| crystal | symmetry | theory | result |
|---|---|---|---|
| ZnInAsSe | R3m, No. 160 | r2SCAN+rVV10 shifted to the HSE06 gap | static index of refraction (electronic only) 2.90; high-frequency dielectric constant ε_∞ 8.42; RI at 589 nm 3.17; long-wavelength birefringence 0.054; birefringence at a wavelength of 589 nm 0.007; direct absorption onset at α = 1 μm⁻¹ 1.10 eV |
| K2RhS2 | Immm, No. 71 | r2SCAN shifted to the HSE06 gap | static index of refraction (electronic only) 2.86; high-frequency dielectric constant ε_∞ 8.19; long-wavelength birefringence 1.936; birefringence at a wavelength of 589 nm 2.090; direct absorption onset at α = 1 μm⁻¹ 1.43 eV; calculated E_onset − E_g 0.07 eV |
| Tl3Pb2US6 | C2/m, No. 12 | r2SCAN+rVV10 shifted to the HSE06 gap | static index of refraction (electronic only) 2.83; high-frequency dielectric constant ε_∞ 8.01; RI at 589 nm 3.10; long-wavelength birefringence 0.042; birefringence at a wavelength of 589 nm 0.070; direct absorption onset at α = 1 μm⁻¹ 2.74 eV |
| Sc2S3 | C2/c | r2SCAN shifted to the HSE06 gap | static index of refraction (electronic only) 2.66; high-frequency dielectric constant ε_∞ 7.10; RI at 589 nm 2.96; long-wavelength birefringence 0.057; birefringence at a wavelength of 589 nm 0.089; direct absorption onset at α = 1 μm⁻¹ 2.46 eV |
| Ba2SrCaTe4 | P2/m, No. 10 | r2SCAN+rVV10 shifted to the HSE06 gap | static index of refraction (electronic only) 2.37; high-frequency dielectric constant ε_∞ 5.61; RI at 589 nm 2.57; long-wavelength birefringence 0.010; birefringence at a wavelength of 589 nm 0.020; direct absorption onset at α = 1 μm⁻¹ 2.85 eV |
| C12H12F6N4Si | P-1, No. 2 | r2SCAN+rVV10 shifted to the HSE06 gap | static index of refraction (electronic only) 1.73; high-frequency dielectric constant ε_∞ 2.98; RI at 589 nm 1.77; long-wavelength birefringence 0.425; birefringence at a wavelength of 589 nm 0.485; ν_d 22 |
| CaPbGeO5 | C2/c, No. 15 | r2SCAN shifted to the HSE06 gap | static index of refraction (electronic only) 1.95; high-frequency dielectric constant ε_∞ 3.79; RI at 589 nm 2.01; long-wavelength birefringence 0.042; birefringence at a wavelength of 589 nm 0.044; ν_d 21 |
| CaSc2Te4 | P2/m, No. 10 | r2SCAN+rVV10 shifted to the HSE06 gap | static index of refraction (electronic only) 2.95; high-frequency dielectric constant ε_∞ 8.70; RI at 589 nm 3.85; long-wavelength birefringence 0.296; birefringence at a wavelength of 589 nm 0.984; direct absorption onset at α = 1 μm⁻¹ 1.78 eV |